Computed values

formula & space group & system & measured & theory & remark & result \\
\hline
GeSi$_{3}$ & P-4m2 & +1.6% uniaxial strain along [100] & - & HSE06 & - & theoretical band gap 0.94 eV \\
ZrI$_{2}$Br & Cmcm & - & - & r2SCAN+rVV10 & - & states at Fermi level with spin-orbit coupling 0.14 per eV per atom \\
caesium platinide & P6$_{3}$/mmc & - & - & r2SCAN & - & formation energy -0.09 eV/atom \\
wurtzite-stannite MnCu$_{2}$GeS$_{4}$ & - & neutral Ge vacancy defect, 32-atom cell, from the pure elements & - & r2SCAN+rVV10 & - & formation energy 3.00 eV \\
SnGaPd$_{3}$ & P2$_{1}$/m & - & - & r2SCAN & - & electrons per atom (filled shells, Sn 5s) 1.4; band centre from the Fermi level (filled shells, Sn 5s) -7.81 eV; electrons per atom (filled shells, Sn 5p) 2.5; band centre from the Fermi level (filled shells, Sn 5p) -3.94 eV \\
Sr$_{3}$Si$_{2}$As$_{4}$ & C2/c & - & - & diffusion Monte Carlo on cohesion (with LDA's fixed nodes) & - & cohesive energy by diffusion Monte Carlo 3.84 eV per atom \\
MgMn2Pd9 & P4/mmm & - & - & r2SCAN & - & field gradient Vzz (Mg) 0.06 ×10²¹ V/m²; field gradient's asymmetry (Mg) 0.00; quadrupole coupling size (Mg) 0.300 MHz; highest NQR line (Mg) 0.090 MHz; field gradient Vzz (Mn) -0.12 ×10²¹ V/m²; field gradient's asymmetry (Mn) 0.00 \\
Te(10-10) [P3$_{1}$21]/ZnGeAs$_{2}$(100) [I-42d] heterojunction & - & - & - & r2SCAN+rVV10 with HSE06 band edges & - & valence offset (film less substrate) -0.07 eV; conduction offset (film less substrate) -0.68 eV \\
La$_{3}$AsP$_{2}$ & I4/mmm & - & - & r2SCAN+rVV10 & - & states at the Fermi level per eV per atom of its element (La 5d) 0.012; states at the Fermi level per eV per atom of its element (La 4f) 0.005; states at the Fermi level per eV per atom of its element (As 4s) 0.00; states at the Fermi level per eV per atom of its element (As 4p) 0.031; states at the Fermi level per eV per atom of its element (P 3p) 0.016 \\
Ag$_{2}$SrSe$_{2}$ & I4/mmm & - & - & r2SCAN & - & gap slope with pressure 38.0 meV/GPa; theoretical gap slope with log volume -2.15 eV; theoretical least direct gap slope with log volume -2.76 eV; hydrostatic bulk modulus 56.5 GPa \\
IrV$_{2}$Ti & F-43m & - & - & r2SCAN & - & states at the Fermi level per eV per atom of its element (Ti 3d) 0.50; states at the Fermi level per eV per atom of its element (V 3d) 0.63; states at the Fermi level per eV per atom of its element (Ir 5d) 0.17 \\
InZnAsTe & Pmn2$_{1}$ & - & - & r2SCAN+rVV10 & - & density 5.65 g/cm³; cohesive energy 2.91 eV/atom \\
magnetoplumbite-type BaM & - & - & saturation magnetisation 0.47 T (298 K) & r2SCAN + SOC & - & spin magnetisation 0.66 T \\
Rh$_{3}$SrP$_{2}$ & C2/m & - & - & r2SCAN & - & plasma frequency 2.38 eV; rms Fermi velocity 2.92 ×10⁵ m/s; resistivity times mean free path 27.5 ×10⁻¹⁶ Ω m²; lowest plasma frequency 1.37 eV; highest plasma frequency 3.16 eV; resistivity times mean free path along best axis 15.2 ×10⁻¹⁶ Ω m² \\
Pd$_{4}$VTi & Pmmm & - & - & r2SCAN & - & density 9.82 g/cm³ \\
U$_{2}$PaK$_{2}$Se$_{6}$ & C2/m & - & - & r2SCAN+rVV10 & - & mean Bader charge (K) 0.81 e; mean Bader charge (Pa) 2.05 e; mean Bader charge (U) 1.85 e; mean Bader charge (Se) -1.23 e \\
SrSiTeO6 & P312 & (0001) surface, ending in half a plane of Sr over 3 O & - & r2SCAN & - & surface energy 1.15 J/m2 \\
Cu2HgSnTeSe3 & Cm & electrons & - & r2SCAN + SOC & The undoped crystal's own electrons and holes change the coefficient by 10 μV/K or more up to 10¹⁹ per cm³ at 300 K, up to 10¹⁹ at 600 K and up to 10²⁰ at 900 K, and the second set's often at heavier doping and lower temperature too. Those values hang on the overlap, and on giving electrons and holes the same relaxation time. r2SCAN can close a real gap & Seebeck coefficient at 600 K (doping 1e+18 per cm³) -42 μV/K; Seebeck coefficient at 600 K (doping 1e+19 per cm³) -56 μV/K; Seebeck coefficient at 600 K (doping 1e+20 per cm³) -85 μV/K \\
PtSbP & P2$_{1}$/c & - & - & r2SCAN & - & electrons per atom (filled shells, P 3p) 3.6; band centre from the Fermi level (filled shells, P 3p) -4.30 eV \\
Mn$_{4}$MgS$_{8}$ & F-43m & - & - & r2SCAN & - & wavelength (dip in reflectance) 610 nm; reflectance (dip in reflectance) 30 % \\
HgCuAgSiS$_{4}$ & I-4 & Si vacancy defect & - & r2SCAN with HSE06 band edges & - & transition level above valence band (+3/+2) 0.06 eV; transition level below conduction band (+3/+2) 1.40 eV; transition level above valence band (+2/0) 0.51 eV; transition level below conduction band (+2/0) 0.95 eV \\
Zn$_{8}$Pd$_{4}$Y & I4/mmm & - & - & r2SCAN & - & volume 15.7 Å³/atom \\
SrLa2Pd9 & R-3m & at 12 GPa & - & PBEsol & - & volume 17.3 Å³/atom \\
MnCo2InN & P4/mmm & - & - & r2SCAN & - & volume 11.8 Å³/atom \\